crystal  symmetry  method  result
Co$_2$HfSnO$_6$  I4$_1$22  r2SCAN+U+rVV10  cell volume (Z = 16) 1874 Å³
Pb$_4$Sn$_2$Mg$_2$Te$_7$S  P1  DFT-PBEsol  volume of the conventional unit cell 480.9 Å³; number of atoms in the cell 16
Na8As2Se  C2/m  r2SCAN+rVV10  conventional cell volume 531.3 Å³; number of atoms in the cell 22
Li$_3$Cl$_2$Br  Immm  DFT-PBEsol  conventional cell volume 209.2 Å³; number of atoms in the cell 12
InGaAsSb  P3m1  PET-MAD-S 1.6 (machine-learned potential)  unit cell volume 115.2 Å³; number of formula units Z 1
Au$_2$SnSb  P$\bar{6}$m2  TPSS  unit cell volume 94.19 Å³; number of formula units Z 1; volume per atom 23.55 Å³
LiHTe  Pmc21  PBE+D3(BJ)  unit cell volume (12 atoms) 258.1 Å³; volume per atom 21.51 Å³
Al$_4$P$_2$AsSb  Cm  MACE-MPA-0 (machine-learned potential)  unit cell volume (16 atoms) 371.3 Å³
Pb$_3$Bi$_2$O$_3$  P2$_1$/m  rev-vdW-DF2  conventional cell volume (Z = 2) 406.2 Å³
MnNi$_2$  P2$_1$/m  SevenNet-0 (machine-learned potential)  unit cell volume 68.03 Å³; number of atoms in the cell 6
SiS$_2$ (silicon disulfide)  P4$_2$/nmc  DFT (LDA)  cell volume V 118.6 Å³; number of atoms in the cell 6; volume per atom 19.76 Å³
LiSrSeBr  R-3m  r2SCAN+rVV10  unit cell volume (hexagonal axes, Z = 6) 667.7 Å³